Computed values

PuCaBr$_6$ [R-3]; r2SCAN+rVV10; energy above the hull (EAH): 21 meV per atom; cohesive energy: 3.68 eV per atom; mass per unit volume: 4.82 g/cm^3; formation energy E$_f$ calculated with spin–orbit coupling (SOC): -1.844 eV per atom
monoclinic lithium metatitanate; r2SCAN meta-GGA; energy above the hull (EAH): 0.0 meV per atom; cohesive energy: 5.60 eV per atom; mass per unit volume: 3.46 g/cm^3 [experiment: density = 3.42 g/cm³]
KNiSe$_2$O$_8$ [P-1]; r2SCAN+U; energy above the hull (EAH): 62 meV per atom; mass per unit volume: 3.73 g/cm^3
PdMnLi$_4$O$_6$ [C2]; r2SCAN+U; energy above the hull (EAH): 5 meV per atom; mass per unit volume: 4.58 g/cm^3
Mn$_2$CaRb$_3$F$_9$ [P-3m1]; r2SCAN+U; energy above the hull (EAH): 1 meV per atom; mass per unit volume: 3.99 g/cm^3
Pb$_2$Cs$_3$I$_2$Cl$_5$ [I4/mmm]; r2SCAN+rVV10; energy above the hull (EAH): 7 meV per atom; cohesive energy: 3.24 eV per atom; mass per unit volume: 4.37 g/cm^3; formation energy E$_f$ calculated with spin–orbit coupling (SOC): -1.689 eV per atom
Tl$_2$CmP$_2$S$_7$ [C2/m]; r2SCAN+rVV10; energy above the hull (EAH): 0.0 meV per atom; cohesive energy: 3.98 eV per atom; mass per unit volume: 5.23 g/cm^3; total magnetic moment: 0.00 μB per formula unit; formation energy E$_f$ calculated with spin–orbit coupling (SOC): -0.827 eV per atom
C$_8$H$_{12}$NO$_5$PS$_2$ [P2$_1$/m]; r2SCAN+rVV10; energy above the hull (EAH): 250 meV per atom; cohesive energy: 4.53 eV per atom; mass per unit volume: 1.65 g/cm^3
Zr$_3$Na$_4$S$_8$ [R-3m]; r2SCAN meta-GGA; energy above the hull (EAH): 59 meV per atom; cohesive energy: 4.67 eV per atom; mass per unit volume: 2.92 g/cm^3
Pb$_2$TeO$_5$ [C2/c]; r2SCAN meta-GGA; energy above the hull (EAH): 0.0 meV per atom; cohesive energy: 4.02 eV per atom; mass per unit volume: 8.70 g/cm^3; formation energy E$_f$ calculated with spin–orbit coupling (SOC): -1.167 eV per atom [experiment: density = 8.806 g/cm³ (ottoite, calculated from X-ray cell)]
K2HgSnSe4 [I-42m]; r2SCAN+rVV10; energy above the hull (EAH): 0.0 meV per atom; cohesive energy: 2.99 eV per atom; mass per unit volume: 5.28 g/cm^3; formation energy E$_f$ calculated with spin–orbit coupling (SOC): -0.879 eV per atom [experiment: K2HgSnSe4 (tetragonal): density = 5.237 g/cm³ (203 K, X-ray density)]
SnAgNaBr$_6$ [P312]; r2SCAN+rVV10; energy above the hull (EAH): 37 meV per atom; cohesive energy: 2.74 eV per atom; mass per unit volume: 4.51 g/cm^3; formation energy E$_f$ calculated with spin–orbit coupling (SOC): -0.883 eV per atom
BiLaO$_3$ [P2$_1$/c]; r2SCAN meta-GGA; energy above the hull (EAH): 130 meV per atom; cohesive energy: 5.35 eV per atom; mass per unit volume: 7.69 g/cm^3; formation energy E$_f$ calculated with spin–orbit coupling (SOC): -2.320 eV per atom
CuGd$_3$GeS$_7$ [P6$_3$]; r2SCAN meta-GGA; energy above the hull (EAH): 0.0 meV per atom; cohesive energy: 5.04 eV per atom; mass per unit volume: 5.53 g/cm^3 [experiment: density = 5.6055 g/cm³ (hexagonal, calculated from X-ray cell)]
NaK$_2$P [P6$_3$/mmc]; r2SCAN+rVV10; energy above the hull (EAH): 0.0 meV per atom; cohesive energy: 2.05 eV per atom; mass per unit volume: 1.84 g/cm^3
BiYO$_2$I$_2$ [P4mm]; r2SCAN+rVV10; energy above the hull (EAH): 20 meV per atom; cohesive energy: 4.65 eV per atom; mass per unit volume: 6.72 g/cm^3; formation energy E$_f$ calculated with spin–orbit coupling (SOC): -1.984 eV per atom
BaSm2CoO5 [Immm]; r2SCAN+U (remark: 4f levels left out); energy above the hull (EAH): 0.0 meV per atom; mass per unit volume: 7.33 g/cm^3; net non-4f magnetic moment: 0.00 μB per formula unit
SrBa$_2$TeO$_6$ [R-3]; r2SCAN meta-GGA; energy above the hull (EAH): 0.0 meV per atom; cohesive energy: 5.08 eV per atom; mass per unit volume: 6.12 g/cm^3; formation energy E$_f$ calculated with spin–orbit coupling (SOC): -2.555 eV per atom
AuCu$_2$F$_6$ [P-1]; r2SCAN meta-GGA; energy above the hull (EAH): 139 meV per atom; cohesive energy: 3.27 eV per atom; mass per unit volume: 5.99 g/cm^3; formation energy E$_f$ calculated with spin–orbit coupling (SOC): -1.446 eV per atom
UOBr$_2$ [Cm]; r2SCAN+rVV10; energy above the hull (EAH): 3 meV per atom; cohesive energy: 5.35 eV per atom; mass per unit volume: 7.24 g/cm^3; formation energy E$_f$ calculated with spin–orbit coupling (SOC): -2.401 eV per atom [experiment: UOBr2 (phase not stated): formation enthalpy = -970.7 kJ/mol (298.15 K, re-analysed with reaction entropy constrained, equilibrium vapour pressure)]
FeMnKCl$_6$ [P312]; r2SCAN+U+rVV10; energy above the hull (EAH): 15 meV per atom; mass per unit volume: 2.53 g/cm^3
C11H12ClNO3 [P-1]; r2SCAN+rVV10; energy above the hull (EAH): 343 meV per atom; cohesive energy: 4.73 eV per atom; mass per unit volume: 1.52 g/cm^3
PuRbCs$_2$O$_5$ [Immm]; r2SCAN meta-GGA; energy above the hull (EAH): 0.0 meV per atom; cohesive energy: 4.42 eV per atom; mass per unit volume: 5.85 g/cm^3; formation energy E$_f$ calculated with spin–orbit coupling (SOC): -2.307 eV per atom
CsBaVO4 [Pnma]; r2SCAN meta-GGA; energy above the hull (EAH): 0.0 meV per atom; cohesive energy: 5.54 eV per atom; mass per unit volume: 4.97 g/cm^3